crystal; space group; case; theory; remark; result
Ti3CrC2As2; P3m1; (0001) surface, ending in Cr over C; r2SCAN; -; work function 4.15 eV
Mn7 O8 Sr1; #156; -; r2SCAN+U; the magnetic order is undecided; net magnetic moment 0.31 μB/atom
NZP (NaZr₂(PO₄)₃); -; -; r2SCAN; -; "bulk over shear modulus 1.89; longitudinal sound speed 7.12 km/s; transverse sound speed 3.97 km/s; mean sound speed 4.42 km/s; Debye temperature 542 K; minimum lattice thermal conductivity 1.4 W/(m K)"
C2 Cu1 Ga3 La2 Os4; #107; -; PBEsol; -; bulk modulus 189 GPa
Ag2HgSiSe4; I-42m; -; HSE06 + spin-orbit coupling; -; "undoped Seebeck coefficient (a, 600 K) -510 μV/K; undoped Seebeck coefficient (a, 900 K) -347 μV/K; undoped Seebeck coefficient (c, 600 K) -698 μV/K; undoped Seebeck coefficient (c, 900 K) -436 μV/K"
Ba3Bi2ZnO9; P-3m1; -; r2SCAN; -; volume 14.8 Å³/atom
Pt4 Sn4 Y3; #71; -; r2SCAN; -; volume 22.0 Å³/atom
Hf3 N8 Si3; #5; -; r2SCAN; -; formation energy -1.45 eV/atom
Ru2 Si2 Sr1 Y1; #99; -; r2SCAN; -; "plasma frequency 2.67 eV; rms Fermi velocity 3.02 ×10⁵ m/s; resistivity times mean free path 21.7 ×10⁻¹⁶ Ω m²; lowest plasma frequency 2.55 eV; highest plasma frequency 2.89 eV; resistivity times mean free path along best axis 19.7 ×10⁻¹⁶ Ω m²"
B2 Cu3 H3 O15 P3; #9; -; r2SCAN; -; "effective density of valence states at 300 K 9.8e+20 per cm³; distance to the next valence band of its spin 0.00 eV; distance to the valence top of the other spin 0.41 eV"
Br3 Cd1 P1 Zn2; #6; -; r2SCAN+rVV10 shifted to the HSE06 gap; -; "calculated onset above band gap 0.32 eV; onset of direct absorption at 10 per μm 3.91 eV; direct absorption at 589 nm 0.00 per μm; efficiency of an ideal solar cell 0.5 μm thick by direct absorption 6.2 %"
Au1 Cu1 Ga1 Pd1; #47; -; r2SCAN; -; "colour CIELAB (L*) 80; colour CIELAB (a*) -2; colour CIELAB (b*) 5; colour CIELAB (C*) 5"
Cr1 Mg5 Rh6; #71; -; r2SCAN; -; "log moment slope with log volume 1.04; hydrostatic bulk modulus 137 GPa"
In1 La1 Te1; #129; -; PET-OMat-S (machine-learned potential); -; lowest optical phonon at the zone centre (negative if imaginary) 38.32 cm⁻¹
thoreaulite (SnTa₂O₆); -; In substituting for Sn; r2SCAN with HSE06 band edges; -; "transition level above valence band (+1/0) 0.92 eV; transition level below conduction band (+1/0) 2.11 eV; transition level above valence band (0/-1) 1.40 eV; transition level below conduction band (0/-1) 1.64 eV"
Lu2MgSe4; Fd-3m; -; r2SCAN; -; bulk modulus 59 GPa